Simulation summary

When CaAg2 (C2/c) is calculated with PET-OMAD-S (machine-learned potential), the unit-cell volume (Z = 4) is 267.2 Å³ and the volume per atom is 22.27 Å³.
When Cu6TiWTe8 (F-43m, No. 216) is calculated with hybrid DFT (HSE06), the unit cell volume is 1721 Å³, the number of formula units Z is 4 and the volume per atom is 26.89 Å³.
We ran DFT (LDA) on rocksalt CdO and found that its conventional cell volume (Z = 4) is 99.94 Å³.
We ran vdW-DF-cx on Mg2IrPtCu4 (I4/mmm, No. 139) and found that its conventional cell volume is 215.1 Å³ and its number of formula units Z is 2.
When HfS2O6 (P-3m1, No. 164) is calculated with SevenNet-l3i5+D3(BJ) (machine-learned potential), the conventional cell volume (Z = 1) is 138.5 Å³.
We ran DFT (r2SCAN) on Ti8MnCu3 (P4/mmm, No. 123) and found that its conventional cell volume is 185.6 Å³, its number of formula units Z is 1 and its volume per atom is 15.47 Å³.
We ran vdW-DF-cx on ZrSb (Cmcm, No. 63) and found that its cell volume V (24 atoms) is 552.7 Å³.
When TlY6S4 (Cmcm, No. 63) is calculated with DFT (r2SCAN), the cell volume is 1038 Å³ and the number of atoms in the cell is 44.
We ran DFT-PBE on Rb2NaMoF6 (Fm-3m, No. 225) and found that its volume of the unit cell is 675.6 Å³ and its number of atoms in the cell is 40.
When Ti2SiPTe2 (P-4m2, No. 115) is calculated with optB88-vdW, the cell volume V (Z = 1) is 124.0 Å³.
When Nb2NH (P63/mmc, No. 194) is calculated with DFT (r2SCAN), the cell volume is 83.44 Å³ and the number of formula units Z is 2.
We ran DFT-PBEsol on Cu2InGaSe4 (I-4, No. 82) and found that its volume of the unit cell is 387.1 Å³, its number of formula units Z is 2 and its volume per atom is 24.19 Å³.
When PbSn (Pm-3m, No. 221) is calculated with DFT-PBEsol, the volume of the unit cell is 56.45 Å³ and the number of formula units Z is 1.
When NiCuSb2 (P-3m1, No. 164) is calculated with MACE-MPA-0 (machine-learned potential), the unit cell volume (4 atoms) is 74.91 Å³.
We ran PET-MAD-S 1.6 (machine-learned potential) on Ba2InNbO6 (Fm-3m, No. 225) and found that its cell volume is 573.7 Å³, its number of atoms in the cell is 40 and its volume per atom is 14.34 Å³.
We ran DFT (r2SCAN) on Sc2Rh3Al9 (C2/c) and found that its unit-cell volume is 884.8 Å³, its number of atoms in the cell is 56 and its volume per atom is 15.80 Å³.
When Hf4ZrSSe9 (P3m1) is calculated with r²SCAN+D3(BJ), the cell volume is 374.9 Å³ and the number of formula units Z is 1.
When CaPd2As3P (Imm2, No. 44) is calculated with PET-MAD-S 1.6 (machine-learned potential), the unit cell volume (14 atoms) is 304.5 Å³.
We ran DFT-PBE on wurtzite InSb (P63mc, No. 186) and found that its unit cell volume (4 atoms) is 144.4 Å³.
We ran SevenNet-l3i5 (machine-learned potential) on SiO2 (P6322, No. 182) and found that its unit cell volume is 195.3 Å³, its number of atoms in the cell is 12 and its volume per atom is 16.27 Å³.
We ran DFT (r2SCAN) on AgFeTiS4 (Imma) and found that its unit cell volume (28 atoms) is 544.3 Å³ and its volume per atom is 19.44 Å³.
We ran r²SCAN+U on Sr7Cu8TiO16 (I4/mmm, No. 139) and found that its cell volume is 818.6 Å³ and its number of formula units Z is 2.
When MoPt2 (Immm, No. 71) is calculated with HSE12s, the unit cell volume (Z = 2) is 88.79 Å³.
When Li2B2Se5 (Cmcm, No. 63) is calculated with DFT-PBE, the unit cell volume (36 atoms) is 875.9 Å³.
When MgCd3S3Te (Pmn21, No. 31) is calculated with DFT (r2SCAN) (remark: doubtful: two programs disagree under PBEsol), the cell volume V is 430.8 Å³, the number of formula units Z is 2 and the volume per atom is 26.93 Å³.
When La6HfNbBi10 (P-31m, No. 162) is calculated with DFT (r2SCAN), the unit-cell volume (18 atoms) is 545.7 Å³.
We ran r²SCAN+U on Na3CaFe2(PO4)3 (Cmcm, No. 63) and found that its unit cell volume is 967.7 Å³ and its number of formula units Z is 4.
We ran DFT (r2SCAN) on NaWO3 (Pm-3m) and found that its cell volume (Z = 1) is 58.25 Å³.
When C10H8Br2Cl2Sb2Pt (P-1, No. 2) is calculated with HSE06+D3(BJ), the cell volume is 355.5 Å³ and the number of formula units Z is 1.
When Hf2Mn3Fe (R-3m) is calculated with SevenNet-l3i5 (machine-learned potential), the unit-cell volume (hexagonal axes, 18 atoms) is 258.0 Å³ and the volume per atom is 14.33 Å³.
When HfPtSe4 (P2/m) is calculated with PET-OMat-S+D3(BJ) (machine-learned potential), the unit cell volume is 136.0 Å³, the number of atoms in the cell is 6 and the volume per atom is 22.67 Å³.
We ran hybrid DFT (HSE06) on PbBi2SnO6 (R3) and found that its cell volume (hexagonal axes) is 484.6 Å³, its number of formula units Z is 3 and its volume per atom is 16.15 Å³.